First-principles data

optB88-vdW run on Ni3Ti-type HfPt3, Y at the Hf position (site 1 of 2), 1 in 8 finished: density of states within about 0.4 eV of the Fermi level = 0.338 states/eV per atom
DFT (PBEsol) run on cubic LiLa3 (Pm-3m) finished: density of states within about 0.4 eV of the Fermi level = 1.456 states/eV per atom, shear modulus (Hill average) = 10.30 GPa, Young's modulus (Hill average) = 27.51 GPa, highest zone-centre vibration of the computed cell = 258.7 cm⁻¹, Poisson's ratio (Hill average) = 0.335, longitudinal speed of sound in a polycrystal = 2.715 km/s
DFT (PBEsol) run on L10 AgPd (P4/mmm) finished: density of states within about 0.4 eV of the Fermi level = 0.551 states/eV per atom, shear modulus (Hill average) = 50.87 GPa, Young's modulus (Hill average) = 137.8 GPa, highest zone-centre vibration of the computed cell = 205.1 cm⁻¹, energy of mixing from Ag and Pd in the Fm-3m structure = -33.82 meV/atom, Poisson's ratio (Hill average) = 0.354
DFT (PBEsol) run on monoclinic TaNbCN (Pm) finished: density of states within about 0.4 eV of the Fermi level = 0.401 states/eV per atom
DFT (PBE) run on cubic Mg3PbS4 (Pm-3m) finished: density of states within about 0.4 eV of the Fermi level = 0.032 states/eV per atom
PBE+D3 run on Sn2Si3CGe4 (Imm2), Bi substituting for Ge (site 1 of 4), 25% Bi finished: density of states within about 0.4 eV of the Fermi level = 0.181 states/eV per atom
DFT (PBE) run on tetragonal La2CoIn5Ga5 (I-4m2), +0.5% biaxial strain in the (100) plane finished: density of states within about 0.4 eV of the Fermi level = 0.397 states/eV per atom, energy relative to the unstrained cell = 0.284 meV/atom, mean in-plane stress, positive in tension = 0.361 GPa
DFT-LDA run on tetragonal Ge5C (I-4m2), Ga at the C position, 1 in 5 finished: density of states within about 0.4 eV of the Fermi level = 0.142 states/eV per atom
DFT (PBE) run on cubic NbW (Pm-3m) finished: density of states within about 0.4 eV of the Fermi level = 0.667 states/eV per atom, highest zone-centre vibration of the computed cell = 229.4 cm⁻¹, energy of mixing from Nb and W in the Im-3m structure = -44.40 meV/atom
DFT (PBE) run on CdHgO2 (P4/nmm), 4 + 4 superlattice (remark: doubtful) finished: density of states within about 0.4 eV of the Fermi level = 0.116 states/eV per atom
r2SCAN meta-GGA run on MgCd (Pmma) finished: density of states within about 0.4 eV of the Fermi level = 0.273 states/eV per atom
TPSS run on C15 CaAl2, Sn at the Al position, 1 in 16 finished: density of states within about 0.4 eV of the Fermi level = 0.485 states/eV per atom